r2SCAN meta-GGA gives tetragonal F2 Mg1 S1 Sr1 [P4mm] an effective mass of electrons in the (001) plane of 0.51 m₀ and an electron effective mass along the c axis of 0.36 m₀.

r²SCAN+U predicts that triclinic Ba2 Ce1 O6 W1 [P-1] has a m$_{e}$* at 11° from [1−10] of 0.64 m₀, a m$_{e}$* at 11° from [110] of 0.71 m₀ and an effective electron mass along c* of 6.7 m₀.

r²SCAN+U gives orthorhombic Cl2 Mn1 O6 Sb4 [P2$_{1}$2$_{1}$2$_{1}$] an electron effective mass along [010] of 0.79 m₀, an electron effective mass along [100] of 0.98 m₀ and an electron effective mass along the c axis of 28 m₀.

r²SCAN+U predicts that CsVOF3 [Pbam] has an electron effective mass along the c axis of 3.5 m₀.

r²SCAN+rVV10 gives monoclinic Bi1 Cd1 I1 Se2 [C2/m] an electron effective mass along [010] of 0.16 m₀, an electron effective mass at 2° from the c axis of 0.38 m₀ and an electron eff. mass (2° off the (100) normal) of 1.1 m₀.

r²SCAN+rVV10 gives monoclinic Ba1 Bi1 Li1 S3 [P2$_{1}$/m] an electron effective mass along [010] of 0.19 m₀, an electron effective mass at 3° from the a axis of 0.64 m₀ and a conduction-band effective mass at 3° from the normal to the (001) plane of 9.1 m₀.

r²SCAN+rVV10 gives monoclinic C$_{10}$H$_{14}$CuO$_{4}$ [P2$_{1}$/c] an electron effective mass along [010] of 31 m₀.

r2SCAN meta-GGA gives triclinic Ba4 F17 Y3 [P1] an electron effective mass at 17° from the c axis of 1.5 m₀, a m$_{e}$* at 22° from [11−1] of 1.7 m₀ and an effective mass of electrons (20° from the normal to the a–c plane) of 1.8 m₀.

r²SCAN+rVV10 predicts that triclinic C$_{10}$H$_{9}$NO$_{6}$Zn [P-1] has a m$_{e}$* at 13° from [111] of 3.2 m₀, an electron effective mass at 22° from the a axis of 4.7 m₀ and an electron effective mass at 17° from the c axis of 11 m₀.

r2SCAN meta-GGA gives MnWN2 [Pbcm] an electron effective mass along the c axis of 0.63 m₀, an electron effective mass along [100] of 0.77 m₀ and an electron effective mass along [010] of 1.9 m₀.

r²SCAN+rVV10 predicts that Fr2NiPo2 [Immm] has an electron effective mass along [100] of 0.45 m₀, an electron effective mass along [010] of 0.61 m₀ and an electron effective mass along the c axis of 2.1 m₀.

r²SCAN+rVV10 gives orthorhombic Cs2 P2 Ti1 [Ibam] an electron effective mass along the c axis of 0.50 m₀, an electron effective mass along [100] of 2.1 m₀ and an electron effective mass along [010] of 3.6 m₀.